Within r²SCAN, lutetium oxysulfate (space group C2/c) is found to have a unit cell volume (36 atoms) of 403.6 Å³ and a volume per atom of 11.21 Å³.
Within r²SCAN, Sr<sub>2</sub>MgPt<sub>2</sub> (space group Immm) is found to have a volume of the conventional unit cell (10 atoms) of 246.7 Å³.
wurtzite zinc oxide was studied in PET-MAD-S 1.6 (machine-learned potential), where its cell volume equals 47.20 Å³ and its number of formula units Z equals 2.
Mn<sub>2</sub>Hg<sub>5</sub>Ga (space group Pbam) was studied in PBEsol (remark: not the ground state), where its cell volume V equals 313.4 Å³, its number of atoms in the cell equals 16 and its volume per atom equals 19.59 Å³.
AuIn<sub>4</sub> (space group C2/m) was studied in PBEsol, where its unit-cell volume (Z = 2) equals 241.0 Å³.
Within PET-OMat-S (machine-learned potential), Zr5C4N (space group Immm) is found to have a unit cell volume (Z = 2) of 257.8 Å³ and a volume per atom of 12.89 Å³.
Zr2Pt2S2Te5Se (space group Cm) was studied in r²SCAN, where its volume of the conventional unit cell equals 635.3 Å³ and its number of formula units Z equals 2.
Al<sub>3</sub>GaAs<sub>4</sub> (space group P-43m) was studied in LDA, where its unit cell volume equals 179.0 Å³ and its number of formula units Z equals 1.
In2Al3NP4 (space group R3m) was studied in PET-MAD-S 1.6 (machine-learned potential), where its conventional cell volume (hexagonal axes, 30 atoms) equals 610.3 Å³ and its volume per atom equals 20.34 Å³.
Fe<sub>2</sub>VO<sub>5</sub> (space group Cmcm) was studied in PBE+U, where its volume of the conventional unit cell (32 atoms) equals 373.8 Å³ and its volume per atom equals 11.68 Å³.
Within r²SCAN, TaVCrC2 (space group R3m) is found to have a cell volume V (hexagonal axes, Z = 3) of 159.7 Å³.
Hf<sub>3</sub>Tl<sub>2</sub>CN (space group P2<sub>1</sub>/m) was studied in r²SCAN, where its volume of the unit cell equals 242.5 Å³, its number of atoms in the cell equals 14 and its volume per atom equals 17.32 Å³.
silver iodate (space group Pca2<sub>1</sub>) was studied in vdW-DF-cx, where its unit cell volume (Z = 8) equals 598.4 Å³.
Within PBEsol, ordered Cs<sub>0.25</sub>K<sub>0.75</sub>Br (space group Pm-3m) is found to have a cell volume (8 atoms) of 311.5 Å³.
KTlSe (space group P4/nmm) was studied in r²SCAN, where its conventional cell volume equals 199.0 Å³ and its number of formula units Z equals 2.
Within WC, Ag<sub>4</sub>IClBr<sub>2</sub> (space group I-4) is found to have a unit cell volume of 469.0 Å³ and a number of atoms in the cell of 16.
Within r2SCAN+rVV10, Te<sub>3</sub>I (space group R-3m) is found to have a cell volume (hexagonal axes, 24 atoms) of 826.3 Å³.
BaZnGeSi<sub>2</sub> (space group I-4m2) was studied in r²SCAN, where its unit-cell volume equals 213.3 Å³ and its number of formula units Z equals 2.
Within r2SCAN+D3(BJ), RhGeTe (space group Pbca) is found to have a unit cell volume (Z = 8) of 468.9 Å³.
MnZn<sub>2</sub>CoSe<sub>4</sub> (space group P-42m) was studied in MACE-MPA-0 (machine-learned potential) (remark: doubtful: it relaxed to a cell whose proportions differ from the given one's by over 8%), where its volume of the unit cell equals 185.2 Å³, its number of formula units Z equals 1 and its volume per atom equals 23.15 Å³.
Au<sub>4</sub>Al<sub>3</sub> (space group I4/mmm) was studied in TM, where its unit cell volume equals 225.4 Å³ and its number of atoms in the cell equals 14.
Within HSE06, Ta3Ti3Ir2 (space group R32) is found to have a unit cell volume (hexagonal axes, Z = 3) of 386.4 Å³.
Pb<sub>2</sub>V<sub>2</sub>O<sub>5</sub>(SeO<sub>3</sub>)<sub>2</sub> (space group P-1) was studied in LAK, where its unit-cell volume (34 atoms) equals 496.4 Å³.
SrSe<sub>2</sub>Te (space group P-42<sub>1</sub>m) was studied in PBEsol, where its volume of the unit cell equals 209.3 Å³, its number of formula units Z equals 2 and its volume per atom equals 26.16 Å³.